DFT results

Compound  Symmetry  System  Theory  Electron work function [eV]
Fe6AlSi  P4/mmm  (001) surface, ending in FeSi over 2 Fe  DFT (r2SCAN)  4.6
tetragonal LaZn$_2$InAl(101)  I$\bar{4}$m2, no. 119  terminated by a half-occupied layer of La over Al  DFT (r2SCAN)  3.1